With LAK, we obtain for hafnium tungsten nitride (HfWN2) in No. 187 a unit-cell volume (4 atoms) of 44.60 Å³. With r2SCAN+rVV10, we obtain for potassium neptunium tin bromide (KNpSnBr6) in No. 163 a unit cell volume (Z = 2) of 670.9 Å³. With DFT-r2SCAN, we obtain for manganese vanadium oxide (MnVO4) in No. 65 a volume of the unit cell of 114.6 Å³, a number of formula units Z of 2 and a volume per atom of 9.552 Å³. With PET-OMAD-S (machine-learned potential), we obtain for Sc5N4P in C2/m a unit cell volume (Z = 2) of 249.9 Å³. With CHGNet 0.3.0+D3(BJ) (machine-learned potential), we obtain for TiF2Cl2 in Cmmm a unit cell volume of 230.7 Å³ and a number of formula units Z of 2. Calculations on C10H12N4O2SZn in P-1 with r2SCAN+rVV10 yield a cell volume V of 573.0 Å³ and a number of formula units Z of 2. With SevenNet-0 (machine-learned potential), we obtain for tantalum vanadium nitride (TaVN2) in No. 187 a unit-cell volume (4 atoms) of 41.07 Å³ and a volume per atom of 10.27 Å³. With PET-OMAD-S+D3(BJ) (machine-learned potential), we obtain for ordered In0.25Ga0.25Al0.5Sb in No. 115 a unit cell volume of 233.7 Å³ and a number of atoms in the cell of 8. With DFT-HSE06, we obtain for magnesium tin oxide (Mg3SnO) in No. 221 a cell volume V of 82.14 Å³ and a number of formula units Z of 1. Calculations on rubidium rhenium chloride (Rb2ReCl6) in No. 225 with DFT-PBEsol yield a conventional cell volume (36 atoms) of 980.1 Å³. Calculations on potassium aluminum fluoride (K2AlF6) in No. 164 with DFT-r2SCAN yield a unit cell volume (9 atoms) of 122.5 Å³ and a volume per atom of 13.61 Å³. Calculations on NbRu2Zn intermetallic in No. 123 with DFT-r2SCAN yield a unit-cell volume of 57.76 Å³, a number of atoms in the cell of 4 and a volume per atom of 14.44 Å³.